Calculated properties

Within r2SCAN+rVV10, orthorhombic Y$_{3}$SbS (space group Cmcm) is found to have a Sb-site V$_{zz}$ of -10.3 ×10²¹ V/m², a size of the Sb NMR quadrupolar coupling C$_{Q}$ of 135 MHz and a highest nuclear quadrupole resonance frequency of antimony of 39.7 MHz.
Within DFT (r2SCAN), tetragonal La$_{2}$ScPd$_{4}$Al$_{3}$ (space group P$\bar{4}$m2) is found to have a La-site V$_{zz}$ of 4.98 ×10²¹ V/m², a La quadrupolar asymmetry parameter η$_{Q}$ of 0.92, a size of the La NMR quadrupolar coupling C$_{Q}$ of 24.8 MHz, a highest nuclear quadrupole resonance frequency of lanthanum of 4.84 MHz, a Sc-site V$_{zz}$ of 4.17 ×10²¹ V/m² and a Sc quadrupolar asymmetry parameter η$_{Q}$ of 0.00.
hexagonal Y$_{3}$Pt$_{2}$AuZn$_{3}$ (space group P$\bar{6}$2m) was studied in DFT (r2SCAN), where its Y-site V$_{zz}$ equals 2.88 ×10²¹ V/m², its Y quadrupolar asymmetry parameter η$_{Q}$ equals 0.74, its Zn-site V$_{zz}$ equals -0.73 ×10²¹ V/m², its Zn quadrupolar asymmetry parameter η$_{Q}$ equals 0.89, its size of the Zn NMR quadrupolar coupling C$_{Q}$ equals 2.17 MHz and its highest nuclear quadrupole resonance frequency of zinc equals 0.584 MHz.
trigonal Ba$_{3}$SnNb$_{2}$O$_{9}$ (space group P$\bar{3}$m1) was studied in DFT (r2SCAN), where its Sn-site V$_{zz}$ equals -3.21 ×10²¹ V/m², its Sn quadrupolar asymmetry parameter η$_{Q}$ equals 0.00, its Nb-site V$_{zz}$ equals 3.02 ×10²¹ V/m², its Nb quadrupolar asymmetry parameter η$_{Q}$ equals 0.00, its size of the Nb NMR quadrupolar coupling C$_{Q}$ equals 23.4 MHz and its highest nuclear quadrupole resonance frequency of niobium equals 3.90 MHz.
ScZr5P6 (space group C2/m) was studied in DFT (r2SCAN), where its Sc-site V$_{zz}$ equals -0.14 ×10²¹ V/m², its Sc quadrupolar asymmetry parameter η$_{Q}$ equals 0.05, its size of the Sc NMR quadrupolar coupling C$_{Q}$ equals 0.733 MHz and its highest nuclear quadrupole resonance frequency of scandium equals 0.157 MHz.
Within DFT (r2SCAN), monoclinic K$_{2}$TiOS$_{2}$ (space group C2/c) is found to have a S-site V$_{zz}$ of -2.88 ×10²¹ V/m², a S quadrupolar asymmetry parameter η$_{Q}$ of 0.71, a size of the S NMR quadrupolar coupling C$_{Q}$ of 4.84 MHz and a highest nuclear quadrupole resonance frequency of sulfur of 2.61 MHz.
Within DFT (r2SCAN), tetragonal La$_{2}$MnRh$_{3}$Sn$_{4}$ (space group P$\bar{4}$m2) is found to have a La-site V$_{zz}$ of 6.13 ×10²¹ V/m², a La quadrupolar asymmetry parameter η$_{Q}$ of 0.04, a size of the La NMR quadrupolar coupling C$_{Q}$ of 30.5 MHz, a highest nuclear quadrupole resonance frequency of lanthanum of 6.54 MHz, a Mn-site V$_{zz}$ of -0.54 ×10²¹ V/m² and a Mn quadrupolar asymmetry parameter η$_{Q}$ of 0.31.
Within DFT (r2SCAN), cubic Zn$_{4}$P$_{6}$N$_{12}$Se (space group I$\bar{4}$3m) is found to have a Zn-site V$_{zz}$ of -1.16 ×10²¹ V/m², a Zn quadrupolar asymmetry parameter η$_{Q}$ of 0.00, a size of the Zn NMR quadrupolar coupling C$_{Q}$ of 3.43 MHz, a highest nuclear quadrupole resonance frequency of zinc of 1.03 MHz, a P-site V$_{zz}$ of -0.77 ×10²¹ V/m² and a P quadrupolar asymmetry parameter η$_{Q}$ of 0.00.